Simulation summary

Task: estimate the r²SCAN result for La<sub>2</sub>YMg<sub>5</sub> (space group #139).
Answer: La-site V<sub>zz</sub> -8.50 ×10²¹ V/m², η of the EFG at La 0.00, unsigned quadrupole coupling constant (QCC) of La 42.3 MHz, highest nuclear quadrupole resonance frequency of lanthanum 9.07 MHz, Y-site V<sub>zz</sub> -1.07 ×10²¹ V/m² and η of the EFG at Y 0.00

Q: What does r²SCAN+U give for ThPuO4 (space group R-3m)?
A: The Th-site V<sub>zz</sub> is 6.13 ×10²¹ V/m², the η of the EFG at Th is 0.00, the unsigned quadrupole coupling constant (QCC) of Th is 461 MHz and the highest nuclear quadrupole resonance frequency of thorium is 138 MHz.

Q: What does r²SCAN give for La2PdAl6Si4 (space group R-3m)?
A: The La-site V<sub>zz</sub> is 0.82 ×10²¹ V/m², the η of the EFG at La is 0.00, the unsigned quadrupole coupling constant (QCC) of La is 4.09 MHz and the highest nuclear quadrupole resonance frequency of lanthanum is 0.876 MHz.

Task: estimate the r²SCAN result for Ta<sub>6</sub>CrGa<sub>2</sub> (space group #189).
Answer: Cr-site V<sub>zz</sub> 5.44 ×10²¹ V/m², η of the EFG at Cr 0.00, unsigned quadrupole coupling constant (QCC) of Cr 19.7 MHz, highest nuclear quadrupole resonance frequency of chromium 9.86 MHz, Ga-site V<sub>zz</sub> 7.52 ×10²¹ V/m² and η of the EFG at Ga 0.00